Simulation summary

We ran r²SCAN+rVV10 on In2Se3 (space group Cc, #9) and found that its unit-cell volume is 582.0 Å³, its number of atoms in the cell is 20 and its volume per atom is 29.10 Å³.
When BaAg(SO4)2 (space group C2/m) is calculated with r2SCAN, the unit-cell volume is 362.6 Å³ and the number of formula units Z is 2.
We ran r2SCAN on GeSi (space group P63mc) and found that its unit-cell volume is 255.6 Å³ and its number of atoms in the cell is 12.
We ran r2SCAN on Li8Ag24Po5 (space group P-3) and found that its unit-cell volume is 785.9 Å³ and its number of formula units Z is 1.